crystal; symmetry; method; result
Li2MgSiO4; P21/c; r2SCAN; "volume of the conventional unit cell 333.4 Å³; number of formula units Z 4"
MoMgF8; P-3; HSE06+D3; "volume of the conventional unit cell 932.4 Å³; number of atoms in the cell 70"
ZnBeMgSe3; P3m1; MACE-MPA-0 (machine-learned potential); "volume of the conventional unit cell 136.2 Å³; number of atoms in the cell 6"
NbHf2Ag2PO10; C2; MACE-MPA-0 (machine-learned potential); "volume of the conventional unit cell 473.8 Å³; number of atoms in the cell 32"
Sn2Pt3S2Se8; P-3m1; PBE+D3(BJ); "volume of the conventional unit cell 322.5 Å³; number of atoms in the cell 15"
ZnAg2SiTe4; I-42m; r²SCAN+rVV10; "volume of the conventional unit cell (Z = 2) 471.7 Å³; volume per atom 29.48 Å³"
Tl4SiO4; I41/a; r2SCAN; "volume of the conventional unit cell (36 atoms) 825.1 Å³; volume per atom 22.92 Å³"
CdPt2Sc; I-4m2; HISS; volume of the conventional unit cell (8 atoms) 135.6 Å³
ordered Zr0.5Ti0.5O2; P-4m2; MACE-MPA-0 (machine-learned potential); volume of the conventional unit cell (6 atoms) 66.38 Å³
Al2AuAgLa8; I4/mmm; vdW-DF-C09; volume of the conventional unit cell (Z = 2) 682.2 Å³
Be4TiSc; F-43m; PBE; "volume of the conventional unit cell (Z = 4) 287.3 Å³; volume per atom 11.97 Å³"
GaCo8Zr3; R3m; r2SCAN; "volume of the conventional unit cell (hexagonal axes) 486.0 Å³; number of atoms in the cell 36"
Te2O5; P21; r2SCAN; "volume of the conventional unit cell 199.5 Å³; number of atoms in the cell 14; volume per atom 14.25 Å³"
laitakarite (Bi4Se3); -; GFN1-xTB (tight binding); volume of the conventional unit cell (hexagonal axes, 21 atoms) 576.6 Å³
TbNiSb2; P4/nmm; r2SCAN; "volume of the conventional unit cell (8 atoms) 178.0 Å³; volume per atom 22.25 Å³"
Sn3AuSr; I4mm; PET-OMAD-S (machine-learned potential); "volume of the conventional unit cell 271.0 Å³; number of atoms in the cell 10; volume per atom 27.10 Å³"
CdRbCl3; P63mc; r2SCAN; "volume of the conventional unit cell 290.2 Å³; number of atoms in the cell 10"
akimotoite (MgSiO3); R-3; r2SCAN; "volume of the conventional unit cell (hexagonal axes, 30 atoms) 262.2 Å³; volume per atom 8.740 Å³"
InTlNa2; F-43m; PBE; volume of the conventional unit cell (16 atoms) 434.0 Å³
cementite-type Pd3Si; -; PBE0; "volume of the conventional unit cell 231.4 Å³; number of formula units Z 4"
CaRaSe2; R-3m; rSCAN; volume of the conventional unit cell (hexagonal axes, Z = 3) 392.1 Å³
ScPd2Al3; P6/mmm; r²SCAN-L; volume of the conventional unit cell (6 atoms) 99.73 Å³
Sn2SrCs2S4; C2/m; r2SCAN; volume of the conventional unit cell (18 atoms) 586.6 Å³
FeZr2P3O12; R-3c; r²SCAN+U; "volume of the conventional unit cell (hexagonal axes) 1485 Å³; number of formula units Z 6; volume per atom 13.75 Å³"
Pb3Mg2; R-3m; HSE06; "volume of the conventional unit cell (hexagonal axes) 413.0 Å³; number of formula units Z 3"
GaS; Fm-3m; PBE+D4; volume of the conventional unit cell (8 atoms) 140.4 Å³
In3Cu; P63/mmc; PET-MAD-S 1.6 (machine-learned potential); "volume of the conventional unit cell (Z = 2) 180.1 Å³; volume per atom 22.51 Å³"
Ag2ZnSiSSe3; P1; PET-OMAD-S (machine-learned potential); "volume of the conventional unit cell 180.3 Å³; number of formula units Z 1; volume per atom 22.54 Å³"
MoZrN2; Pnma; PBEsol; volume of the conventional unit cell (Z = 4) 172.5 Å³
Na2N2F; C2/m; r2SCAN; volume of the conventional unit cell (Z = 2) 124.1 Å³
Ga4Cr; Im-3m; MS2; "volume of the conventional unit cell 170.2 Å³; number of atoms in the cell 10"
Ir2FeMg2; C2/m; r2SCAN; "volume of the conventional unit cell 796.5 Å³; number of formula units Z 10"